r2SCAN+rVV10 run on LiBa2Ag3Sb4 in #115 finished: interband ε2 (0.5 eV) = 24, interband ε2 (0.75 eV) = 14, interband ε2 (1 eV) = 7.8, interband ε2 (1.25 eV) = 5.0, interband ε2 (1.5 eV) = 3.9, interband ε2 (2 eV) = 7.4